Calculated properties

According to HSE, orthorhombic LiMoPO (space group Pmma) (+1.2% biaxial strain in the (100) plane) has a density of states N(E) averaged over approximately EF ± 0.2 eV of 0.282 states/eV per atom. At the r²SCAN+rVV10 level, tetragonal La₄Sb₃Te (space group I4/mmm) shows an absorptive part of the interband relative permittivity at 3 eV of 9.9 and an absorptive part of the interband relative permittivity at 5 eV of 9.0. At the r²SCAN+rVV10 level, LaGaSe2 (space group Pmc21) shows a me* (DOS) of 1.4 m₀, an effective DOS Nc (T = 300 K) of 4.3e+19 cm^-3, a ΔE to next CB of 0.49 eV, a mh* of 0.42 m₀, a hole DOS effective mass of 0.52 m₀ and a valence band effective density of states Nv at room temperature of 9.3e+18 cm^-3. According to r²SCAN, monoclinic Tl₃PaV₂S₆ (space group C2/m) has a cell volume per atom of 22.9 Å³ per atom.